Computed values

[r2SCAN] tetragonal Pt4Pd6LiAu (space group I4/mmm): frequency of the lowest Γ-point optical mode (negative values denote imaginary frequencies) = 54.28 cm⁻¹
[r2SCAN+rVV10] monoclinic K3La2ScS6 (space group C2/m): n(S 3p) per atom summed over filled states = 4.9, centroid of the occupied S 3p PDOS (E_VBM = 0) = -1.19 eV
[HSE06+SOC] tetragonal MgCdSi2As4 (space group I-4), holes: maximum PF/τ at room temperature with a Seebeck coefficient of at least 100 μV/K in magnitude = 11 ×10¹⁰ W/(m K² s)
[r2SCAN] cubic BAs (space group F-43m), Si on As's site next to a vacancy of B: (0/1-) level relative to the valence band maximum = 0.38 eV, (1-/2-) level relative to the valence band maximum = 0.79 eV
[r2SCAN] orthorhombic Hf2MoZn2 (space group Cmmm): Fermi-level density of states = 0.73 per eV per atom
[r2SCAN+rVV10] monoclinic La4TeSeS2 (space group P2/m) (remark: metallic, and in good metals electrons carry most of the heat): ratio of bulk to shear moduli (K/G) = 2.00, longitudinal wave velocity = 4.52 km/s, speed of sound (transverse waves) = 2.47 km/s, Debye velocity = 2.76 km/s, Debye temp. = 270 K, amorphous limit of the lattice thermal conductivity = 0.57 W m-1 K-1
[r2SCAN] χ-phase Mo5Re24: free-carrier plasma energy without interband screening = 1.89 eV, fraction of incident sunlight absorbed by an opaque specimen = 36 %, visible transmittance T_vis at a film thickness of 10 nm = 12 %, avg. Im ε_inter for λ from 800 to 2500 nm = 67
[r2SCAN+rVV10 with HSE06 band edges] 2D heterostructure W0.75Mo0.25Se2/HfS2 (remark: this method failed a lab check: barrier for holes): hole barrier from HfS2 into W0.75Mo0.25Se2 = -1.493 eV